Ba2HfS4 (space group I4/mmm), electrons
functional: HSE06 + spin-orbit coupling
largest ratio of power factor to scattering time at 300 K: 7.4 ×10¹⁰ W/(m K² s)
largest ratio of power factor to scattering time at 600 K: 14 ×10¹⁰ W/(m K² s)
largest ratio of power factor to scattering time at 900 K: 21 ×10¹⁰ W/(m K² s)

IrOs2 (space group Cmcm, orthorhombic)
functional: DFT (r2SCAN)
magnetic moment: 0.00 μ_B/atom

Sr4Pt2Al3 (space group C2/m)
functional: DFT (r2SCAN)
C11: 49.9 GPa
C12: 33.6 GPa
C13: 21.5 GPa
C22: 86.3 GPa
C23: 28.2 GPa
C33: 58.3 GPa

CuInO6Si2 (space group R3, rhombohedral), (0001)-plane biaxial strain: -0.5%
functional: DFT-PBEsol
cell volume per atom: 9.7 Å³ per atom